First-principles data

According to r2SCAN+rVV10, Se2Br2 (space group Pbcn) has a magnetic moment per formula unit of 0.00 μB.
At the r2SCAN+rVV10 level, thallium titanium chloride (Tl₂TiCl₆) (space group Fm3̄m, cubic) shows a magnetic moment per formula unit of 0.00 μB.
At the r2SCAN level, sodium calcium silicide (NaCaSi₄) (space group R3m, rhombohedral) shows a magnetic moment per formula unit of 0.00 μB.
According to r2SCAN0, yttrium manganese oxide (YMnO₃) (space group P6₃cm, hexagonal) has a magnetic moment per formula unit of 1.33 μB.
At the r2SCAN+U level, HfW2O8 (space group C2/c) shows a magnetic moment per formula unit of 0.00 μB.
According to LDA, the Pu-Al compound PuAl₃ (space group R3̄m, rhombohedral) (remark: not the ground state) has a magnetic moment per formula unit of 5.35 μB.
According to r2SCAN, Ba3SrAl8O16 (space group P312) has a magnetic moment per formula unit of 0.00 μB.
According to r2SCAN+rVV10, rubidium strontium chloride (Rb₂Sr₃Cl₈) (space group C2/m, monoclinic) has a magnetic moment per formula unit of 0.00 μB.
At the PBEsol level, the Hf-Co compound HfCo₂ (space group Fd3̄m, cubic) (remark: doubtful) shows a magnetic moment per formula unit of 0.42 μB.
According to r2SCAN+rVV10, Y2Si2O7 (space group C2/c) has a magnetic moment per formula unit of 0.00 μB.
At the r2SCAN+rVV10 level, Cs3BiSe3 (space group P213) shows a magnetic moment per formula unit of 0.00 μB.
According to r2SCAN+rVV10, GeSiSe₄ (space group I222, orthorhombic) has a magnetic moment per formula unit of 0.00 μB.